Computed values

Task: estimate the derived from perturbation theory for the dielectric response (r²SCAN) result for Cd$_2$ZrF$_8$·6H$_2$O (C2/c).
Answer: highest principal index of refraction 1.54 and largest principal component of the Born dynamical charge on zirconium 4.68 e

Q: What does derived from perturbation theory for the dielectric response (r²SCAN) give for KSbTe2 (R-3m)?
A: The highest principal index of refraction is 3.85 and the average Sb BEC is 5.27 e.

Task: estimate the derived from perturbation theory for the dielectric response (r²SCAN) result for PbBi$_2$Te$_2$Se$_2$ (R$\bar{3}$m).
Answer: highest principal index of refraction 4.54 and average Pb BEC 4.78 e

Task: estimate the derived from perturbation theory for the dielectric response (r²SCAN) result for PbBiScSe4 (P2/m).
Answer: highest principal index of refraction 3.78 and average Pb BEC 5.41 e

Task: estimate the derived from perturbation theory for the dielectric response (r²SCAN) result for Sc2Cl3 (C2/m).
Answer: highest principal index of refraction 3.11 and largest principal component of the Born dynamical charge on scandium 3.61 e

Task: estimate the derived from perturbation theory for the dielectric response (r²SCAN) result for RbSbSe$_2$ (C2/c).
Answer: highest principal index of refraction 2.90 and average Sb BEC 2.71 e

Q: What does derived from perturbation theory for the dielectric response (r²SCAN) give for TaNbO2Cl4 (P-1)?
A: The highest principal index of refraction is 2.43 and the largest principal component of the Born dynamical charge on niobium is 9.61 e.

Q: What does derived from perturbation theory for the dielectric response (r²SCAN) give for UV2O8 (Pnma)?
A: The highest principal index of refraction is 2.17 and the largest principal component of the Born dynamical charge on vanadium is 5.87 e.

Q: What does derived from perturbation theory for the dielectric response (r²SCAN) give for λ-tantalum(V) oxide?
A: The highest principal index of refraction is 2.49 and the largest principal component of the Born dynamical charge on tantalum is 9.05 e.

Q: What does derived from perturbation theory for the dielectric response (r²SCAN) give for KPb2SbTe4 (R-3m)?
A: The highest principal index of refraction is 4.40 and the average Sb BEC is 6.65 e.